First-principles data

DFT (r2SCAN) predicts that the (001) facet of CaPtSi (space group Pnma, #62) (Ca-terminated, with Pt beneath) has a surface energy per unit area of 1.2 J/m².

DFT (r2SCAN) predicts that CuF6Sn (space group P-1, #2) (at 300 K) has a cubic force at classical thermal amplitudes (% of harmonic) of 20, a percent of heat-carrying phonon scattering due to four-phonon processes of 12 and a percentage of lattice thermal conductivity from wave-like tunnelling of 9.

r²SCAN+rVV10 with HSE06 band edges predicts that a film of orthorhombic GeSe(100) on hexagonal WSe2(0001) has an Ev(GeSe) - Ev(WSe2) of 0.295 eV and an Ec(GeSe) - Ec(WSe2) of 0.212 eV.

r²SCANh predicts that Fe2NiO4 (space group P4122, #91) has a calculated Eg (direct) of 2.94 eV, a density ρ of 5.43 g/cm^3 and an energy relative to the most stable decomposition products of -39 meV per atom. Experimentally, Fe2NiO4 (Fd-3m) has a density of 5.38 g/cm³ (theoretical (fully dense) density).

CAM-B3LYP+SOC predicts that HgZn3Se2Te2 (space group R3m) (-1% uniaxial strain along [1-100]) has a calculated energy gap of 2.4 eV.

r²SCAN+rVV10 gives P-4m2 AlInP2(001) [zincblende (100)] on F-43m AlAs(100), fit 2 a shortest interatomic distance across the interface of 2.40 angstrom.

DFT (PBEsol) gives NaAuBr2 (space group R-3m) a me* of 0.43 m_0.

r²SCAN+U gives BaNiO6Te (space group P312, #149) a Fröhlich coupling constant α for electrons of 3.32, an electron-polaron binding energy Eb of 141 meV, an electron polaron effective mass of 3.8 m_0, a hole Fröhlich parameter αh of 4.77, a h⁺ polaron binding energy of 210 meV and a m* (hole polaron) of 15 m_0.

r²SCAN+SOC gives holes in the valence band of AuBaLaSTe2 (space group Cmcm, #63) (remark: The undoped crystal's own electrons and holes change the coefficient by 10 μV/K or more up to 10¹⁸ per cm³ at 900 K, and the second set's often at heavier doping and lower temperature too. Those values hang on the gap, and on giving electrons and holes the same relaxation time. r2SCAN usually makes a gap too narrow) a (S²σ/τ)_max at T = 300 K subject to abs(S) ≥ 100 μV/K of 4.0 ×10¹⁰ W/(m K² s) and a (S²σ/τ)_max at T = 600 K subject to abs(S) ≥ 100 μV/K of 20 ×10¹⁰ W/(m K² s).

r²SCAN with HSE06 band edges predicts that the O vacancy in MgO3Si perovskite (site 8d at 0.2 0.55 0.7) has a (2+/+) level relative to the valence band maximum of 4.04 eV, a (2+/+) level's depth below the conduction band minimum of 3.89 eV, a (+/0) level relative to the valence band maximum of 4.31 eV, a donor ionization energy (+/0) of 3.62 eV, an acceptor ionization energy (0/-) of 6.77 eV and a (0/-) level's depth below the conduction band minimum of 1.17 eV.

r²SCAN+U shifted to the HSE06 gap gives Cr2MnO8Rb (space group P-1, #2) a long-wavelength limit of the optical refractive index n∞ of 2.07, an optical dielectric constant of 4.27, a refractive index at 589 nm of 2.19, a long-wavelength refractive-index anisotropy of 0.094, a Δn(589 nm) of 0.161 and a direct absorption edge (α = 1 μm⁻¹) of 2.69 eV.

DFT (r2SCAN) gives Ir4LaMg (space group F-43m, #216) a bare conduction-electron plasma energy Ep of 3.20 eV, a lowest plasmon energy ħω_pl of 13.19 eV, a LSPR quality factor −ε′/ε″ (λ = 633 nm) of 0.35, a solar energy absorption of an opaque layer of 33 %, a light transmittance τv of a 10 nm layer of 16 % and a mean ε2 over 800–2500 nm (interband only, no Drude term) of 63.

a dielectric-dependent hybrid+SOC gives the β-Ga1.75In0.25O3/β-Al0.75In0.5Ga0.75O3 heterojunction (substrate: β-Al0.75In0.5Ga0.75O3(010)) an Ec(β-Al0.75In0.5Ga0.75O3) - Ec(β-Ga1.75In0.25O3) of 0.238 eV, a calculated energy gap of β-Ga1.75In0.25O3 of 4.74 eV and a calculated energy gap of β-Al0.75In0.5Ga0.75O3 of 4.95 eV.

DFT (r2SCAN) gives AgMg7 (space group Fm-3m, #225) a Vzz(Ag) of 0.00 ×10²¹ V/m².

DFT (r2SCAN) predicts that CGeSc3 (space group Cmcm, #63) has a mean atomic volume of 18 Å3/atom.

DFT (r2SCAN) predicts that CdMgP4Si2 (space group I-4, #82) has a G of 40.2 GPa, a Young's modulus E of 104 GPa, a lateral contraction ratio ν of 0.29, a density ρ of 3.12 g/cm^3, a bulk modulus −V(∂P/∂V) of 80.8 GPa and a universal anisotropy index A^U of 0.86.